DFT results

At the DFT (r2SCAN) level, Ba5Ru2O9(O2) (C2/c) shows an incompressibility of 92 GPa.